Ba5In2O2 in C2/m by hybrid DFT (HSE06) → calculated band-gap energy 0.00 eV
Cs6CrAs4 in P63mc by r2SCAN+rVV10 → calculated band-gap energy 0.15 eV
CaV4O4(PO4)4 in P-1 by r2SCAN+U → calculated band-gap energy 0.99 eV
Cd2Be2S3Se in Amm2, at 7.5 GPa by revTPSS → calculated band-gap energy 1.75 eV
RbHPo in Amm2 by hybrid DFT (HSE06) → calculated band-gap energy 0.00 eV
Al3As2Sb in P3m1, at 1 GPa by DFT (LDA) → calculated band-gap energy 0.38 eV
Zn5Sn3VN9 in P21 by hybrid DFT (HSE06) → calculated band-gap energy 2.19 eV
ZrTi2C3 in P-3m1 by hybrid DFT (HSE06) → calculated band-gap energy 0.00 eV